Computed values

| crystal | symmetry | theory | density of states at the Fermi level [per eV per atom] |
|---|---|---|---|
| Ca$_2$Cu$_4$PSi$_3$ | P4mm, #99 | DFT-r2SCAN | 0.26 |
| AlGeW | Fdd2, #43 | DFT-r2SCAN | 0.45 |
| Ba$_5$Ga$_2$Sb | I4/mcm, #140 | DFT-r2SCAN | 0.45 |
| BaCa$_4$Rh | C2/c, #15 | DFT-r2SCAN | 0.69 |
| Au$_2$CrPd$_6$ | P4$_2$/mnm, #136 | DFT-r2SCAN | 1.08 |
| GePt$_4$Si$_3$Y$_2$ | P$\bar{4}$m2, #115 | DFT-r2SCAN | 0.43 |
| Ag5Zn | Cm | DFT-r2SCAN | 0.26 |
| Au$_2$CoLa$_5$N | Cmc2$_1$, #36 | DFT-r2SCAN | 0.66 |
| STi$_2$Zr | Pnma, #62 | DFT-r2SCAN | 0.52 |
| Bi$_2$CuPd$_5$ | Pmma, #51 | DFT-r2SCAN | 0.49 |
| pyrite-type PtSb$_2$ | Pa$\bar{3}$, #205 | DFT-r2SCAN | 0.045 |
| Ni$_3$Pt$_4$Si | I4/mmm, #139 | DFT-r2SCAN | 1.00 |
| IrNZr$_3$ | Cmcm, #63 | DFT-r2SCAN | 0.50 |
| CoO$_6$RhSr$_2$ | C2/m, #12 | r2SCAN+U | 0.23 |
| L21 MgNi$_2$Sn | - | DFT-r2SCAN | 0.48 |
| Ca6Rh2Ag | Immm | DFT-r2SCAN | 0.50 |
| Ir$_2$NiZn$_5$ | I4/mmm, #139 | DFT-r2SCAN | 0.29 |
| C$_3$CsN$_3$Re | Fm$\bar{3}$m, #225 | DFT-r2SCAN | 0.19 |
| AlAu$_2$Pd$_8$ | C2/m, #12 | DFT-r2SCAN | 0.85 |
| Fe$_3$Mn | Fm$\bar{3}$m, #225 | DFT-r2SCAN | 0.85 |
| Ag$_3$Cu$_3$Zn$_2$ | Pm, #6 | DFT-r2SCAN | 0.26 |
| Mg$_2$NiSi$_2$ | C2/m, #12 | DFT-r2SCAN | 0.29 |
| Sr2Cu2In | C2/c | DFT-r2SCAN | 0.67 |
| AsPZr$_2$ | R3m, #160 | DFT-r2SCAN | 0.17 |
| Ba12In3O4 | Im-3 | r2SCAN+rVV10 | 0.55 |
| AlGe | Cm, #8 | DFT-r2SCAN | 0.22 |
| AlInSc | P$\bar{6}$m2, #187 | DFT-r2SCAN | 0.39 |
| Y2ScMg6 | P6/mmm | DFT-r2SCAN | 0.83 |
| Y3As2P | Fddd | DFT-r2SCAN | 0.071 |
| Tb<sub>5</sub>CuBi<sub>3</sub> | #189 | r2SCAN+rVV10 | 0.77 |
| LuSn$_2$Zn | P4/nmm, #129 | DFT-r2SCAN | 0.39 |
| PdSi$_2$SrZn | I$\bar{4}$m2, #119 | DFT-r2SCAN | 0.30 |